Computed values

- ordered Rb0.5Li0.5Cl (Cmcm, No. 63): HSE06 hybrid DFT theoretical bandgap 6.55 eV
- Sr2ZnGa3Al4 (P-4m2, No. 115): r2SCAN meta-GGA L* value 80, CIELAB a* 0.00, yellowness (b*) -3, chroma C* 4
- Tl3UPu2Te6 (C2/m, No. 12): r2SCAN+rVV10 magnitude of the U spin magnetic moment with spin-orbit coupling 2.53 μ_B, magnitude of the Pu spin magnetic moment with spin-orbit coupling 4.85 μ_B
- Ca4AlN (Cmcm, No. 63): r2SCAN+rVV10 Ca 3d partial density of states at the Fermi level per eV per Ca atom 0.29, Al 3p partial density of states at the Fermi level per eV per Al atom 0.76, N 2p partial density of states at the Fermi level per eV per N atom 0.029